Simulation summary

Boltzmann equation in r2SCAN predicts that iridarsenite (IrAs$_2$) (temperature: 300) has a κ$_l$,avg at T = 300 K (r²SCAN) of 29.2 W/(m·K). Boltzmann equation in r2SCAN gives cubic BAs (temperature: 300) a κ$_l$,avg at T = 300 K (r²SCAN) of 1404.5 W/(m·K), a lowest principal lattice thermal conductivity at 300 K from the phonon Boltzmann equation with r2SCAN force constants of 1404.5 W/(m·K), a κ$_{ph}$ anisotropy ratio (max/min, 300 K, r2SCAN-BTE) of 1.00, a mean phonon Γ/ω at 300 K (r2SCAN BTE) of 0.0 % and a wave-like tunneling fraction of the lattice thermal conductivity at 300 K from the Boltzmann transport equation with r2SCAN of 0.0 %. When it is measured, the thermal conductivity is 1300 W/(m K) (zincblende, single crystal, 298 K, nearly defect-free). Boltzmann equation in r2SCAN predicts that Li$_4$WO$_5$ (space group P-1, no. 2) (temperature: 300) has a κ$_l$,avg at T = 300 K (r²SCAN) of 2.3 W/(m·K), a lowest principal lattice thermal conductivity at 300 K from the phonon Boltzmann equation with r2SCAN force constants of 1.99 W/(m·K), a κ$_{ph}$ anisotropy ratio (max/min, 300 K, r2SCAN-BTE) of 1.41, a mean phonon Γ/ω at 300 K (r2SCAN BTE) of 6.5 % and a wave-like tunneling fraction of the lattice thermal conductivity at 300 K from the Boltzmann transport equation with r2SCAN of 29 %. Boltzmann equation in r2SCAN predicts that CsBe2(BO3)F2 (space group R32) (temperature: 300) has a κ$_l$,avg at T = 300 K (r²SCAN) of 3.29 W/(m·K), a lowest principal lattice thermal conductivity at 300 K from the phonon Boltzmann equation with r2SCAN force constants of 1.38 W/(m·K), a κ$_{ph}$ anisotropy ratio (max/min, 300 K, r2SCAN-BTE) of 3.06, a mean phonon Γ/ω at 300 K (r2SCAN BTE) of 3.8 % and a wave-like tunneling fraction of the lattice thermal conductivity at 300 K from the Boltzmann transport equation with r2SCAN of 7 %. Boltzmann equation in r2SCAN gives La$_2$NI$_2$Br (space group Ibam, no. 72) (temperature: 300) a κ$_l$,avg at T = 300 K (r²SCAN) of 0.79 W/(m·K), a lowest principal lattice thermal conductivity at 300 K from the phonon Boltzmann equation with r2SCAN force constants of 0.37 W/(m·K), a κ$_{ph}$ anisotropy ratio (max/min, 300 K, r2SCAN-BTE) of 4.04, a mean phonon Γ/ω at 300 K (r2SCAN BTE) of 6.5 % and a wave-like tunneling fraction of the lattice thermal conductivity at 300 K from the Boltzmann transport equation with r2SCAN of 23 %. Boltzmann equation in r2SCAN gives Cs$_2$TiO$_3$ (space group Cmce, no. 64) (temperature: 300) a κ$_l$,avg at T = 300 K (r²SCAN) of 1.03 W/(m·K), a lowest principal lattice thermal conductivity at 300 K from the phonon Boltzmann equation with r2SCAN force constants of 0.68 W/(m·K), a κ$_{ph}$ anisotropy ratio (max/min, 300 K, r2SCAN-BTE) of 2.49, a mean phonon Γ/ω at 300 K (r2SCAN BTE) of 5.1 % and a wave-like tunneling fraction of the lattice thermal conductivity at 300 K from the Boltzmann transport equation with r2SCAN of 18 %. Boltzmann equation in r2SCAN gives BeO (space group F-43m, no. 216) (temperature: 300) a κ$_l$,avg at T = 300 K (r²SCAN) of 458 W/(m·K), a lowest principal lattice thermal conductivity at 300 K from the phonon Boltzmann equation with r2SCAN force constants of 458.44 W/(m·K), a κ$_{ph}$ anisotropy ratio (max/min, 300 K, r2SCAN-BTE) of 1.00, a mean phonon Γ/ω at 300 K (r2SCAN BTE) of 0.2 % and a wave-like tunneling fraction of the lattice thermal conductivity at 300 K from the Boltzmann transport equation with r2SCAN of 0.0 %. Experimentally, BeO (wurtzite, P63mc) has a thermal conductivity of 250 W/(m K) (ceramic). Boltzmann equation in r2SCAN predicts that TlAl3(BO3)4 (space group R32) (temperature: 300) has a κ$_l$,avg at T = 300 K (r²SCAN) of 9.7 W/(m·K), a lowest principal lattice thermal conductivity at 300 K from the phonon Boltzmann equation with r2SCAN force constants of 9.62 W/(m·K), a κ$_{ph}$ anisotropy ratio (max/min, 300 K, r2SCAN-BTE) of 1.02, a mean phonon Γ/ω at 300 K (r2SCAN BTE) of 1.0 % and a wave-like tunneling fraction of the lattice thermal conductivity at 300 K from the Boltzmann transport equation with r2SCAN of 6 %.